Simulation summary

formula	symmetry	system	theory	remark	result
RbKNaSb	P3̄m1, #164	-	HSE06	-	computed band gap 0.87 eV
Sr₃Gd₄O₉	R3, #146	-	r2SCAN	-	shear modulus 45.2 GPa; Young's modulus 120 GPa; Poisson ratio 0.32; density 6.43 g/cm³; hydrostatic bulk modulus 113 GPa; universal anisotropy index 0.48
Ca₂AgAu₃Ge₄	P4̄m2, #115	-	r2SCAN	-	field gradient Vzz (Ca) 1.12 ×10²¹ V/m²; field gradient's asymmetry (Ca) 0.02; quadrupole coupling size (Ca) 1.10 MHz; highest NQR line (Ca) 0.236 MHz; field gradient Vzz (Ag) -1.37 ×10²¹ V/m²; field gradient's asymmetry (Ag) 0.00
La2Au4GaGe3	P-4m2	-	r2SCAN	-	mean Bader charge (La) 1.64 e; mean Bader charge (Au) -0.95 e; mean Bader charge (Ga) 0.35 e; mean Bader charge (Ge) 0.05 e
ZnSnP₁₄	Pnma, #62	substitutional oxygen impurity at the phosphorus site, 8d site (0.14, 0.05, 0.12), growth conditions most favorable to the defect	r2SCAN with HSE06 band edges	-	formation energy with Fermi level at valence band top (charge +1) 0.83 eV; formation energy with Fermi level at valence band top (charge 0) 2.16 eV; formation energy with Fermi level at valence band top (charge -1) 3.21 eV
Mg₃PdO₂(BO₃)₂	C2/m, #12	-	r2SCAN	-	mean on site force constant (Mg) 169 N/m; mean on site force constant (Pd) 632 N/m; mean on site force constant (B) 619 N/m; mean on site force constant (O) 321 N/m
KLuO2	R-3m	-	r2SCAN	-	lattice constant a 3.371 Å; lattice constant c 18.54 Å; density 6.718 g/cm³; mean distance to the nearest neighbour 2.380 Å
CdAl4As4S	R3m	-	r2SCAN	signs depend on the cell's orientation	electrons' part of the Pockels coefficient (r33) 2.11 pm/V; electrons' part of the Pockels coefficient (r22) -1.38 pm/V; electrons' part of the Pockels coefficient (r51) -1.04 pm/V; electrons' part of the Pockels coefficient (r13) -1.05 pm/V